{"formula": "tetragonal BCo2", "sg": "I4/mcm, #140", "case": "ε_[110] = +0.5%, uniaxial", "xc": "PBEsol+DMFT", "electronic specific-heat coefficient γ [mJ/(mol K²)]": 32.25, "experiment": "unstrained BCo2 (I4/mcm): Sommerfeld coefficient 13.401 mJ/(mol K²)"}
{"formula": "monoclinic CMoO2Ta2", "sg": "Pm, #6", "xc": "PBEsol+DMFT", "electronic specific-heat coefficient γ [mJ/(mol K²)]": 9.090}